DFT results

[DFT (r2SCAN)] ZnIn5 (space group I4/mcm, no. 140): net magnetic moment = 0.00 μB/formula unit
[AM05] ZnCuAl4O8 (space group F-43m) (remark: another spin order may be lower): magnetic moment per formula unit = 1.00 μB
[DFT-PBE] KPtTl3 (space group Pm-3m, no. 221): net magnetic moment = 0.00 μB per formula unit
[optB86b-vdW] Hf4MnCu (space group P4/mmm, no. 123): net magnetic moment per formula unit = 0.16 μB